Formula  Symmetry  Functional  ΔE to next VB (same spin) [eV]
TlCoZrS3  P21/m, No. 11  DFT (r2SCAN)  0.00
Li3CrH2O2  Cmmm  DFT (r2SCAN)  0.34
Pr5Ta2O12  C2/m, No. 12  DFT (r2SCAN)  2.84
BaRh(BO3)2  R-3, No. 148  DFT (r2SCAN)  0.01
TlGd(CO3)2  C2/c, No. 15  DFT (r2SCAN)  0.20
NaMnIn2Cl5  Cmc21, No. 36  r²SCAN+U+rVV10  0.00
Ra3TiTa2O9  P-1, No. 2  r²SCAN+U  0.04
NaCrTiO4  Imma  r²SCAN+U  0.00